{"compound": "CuNiF₇", "space_group": "P1̄", "method": "PBE", "unit cell volume (Z = 2) [Å³]": 211.9}
{"compound": "1T-chromium disulfide", "method": "optB88-vdW", "unit cell volume (Z = 1) [Å³]": 52.33}
{"compound": "Li₂TaVO₆", "space_group": "R3̄", "method": "r2SCAN", "volume of the conventional unit cell (hexagonal axes) [Å³]": 294.5, "number of formula units Z": 3}
{"compound": "K2NiF4-type barium orthoplumbate", "method": "optB88-vdW", "unit cell volume (14 atoms) [Å³]": 260.5}
{"compound": "Na2CaUF8", "space_group": "I-4m2", "method": "r2SCAN+U", "unit-cell volume (24 atoms) [Å³]": 326.4, "volume per atom [Å³]": 13.60}
{"compound": "PbBe3S3Se", "space_group": "Pmm2", "method": "mBEEF", "unit cell volume (Z = 1) [Å³]": 151.5}
{"compound": "Au₄SrAs₂", "space_group": "R3̄m", "method": "LDA", "cell volume V (hexagonal axes, Z = 3) [Å³]": 409.3}
{"compound": "Ba2BiSbS5", "space_group": "Cmc21", "method": "r2SCAN+rVV10", "unit cell volume [Å³]": 1004, "number of formula units Z": 4}
{"compound": "tin telluride", "space_group": "I4/mmm", "method": "SCAN+rVV10", "conventional cell volume (Z = 4) [Å³]": 259.2, "volume per atom [Å³]": 32.40}
{"compound": "Ta3Ru", "space_group": "P4/mmm", "method": "r2SCAN+SOC", "unit cell volume (Z = 1) [Å³]": 67.18}
{"compound": "BaGe2O5", "space_group": "Cmce", "method": "r2SCANh", "volume of the unit cell (Z = 8) [Å³]": 779.5}
{"compound": "EuCd₂P₂", "space_group": "P3̄m1", "method": "BEEF-vdW", "unit cell volume (5 atoms) [Å³]": 119.9, "volume per atom [Å³]": 23.99}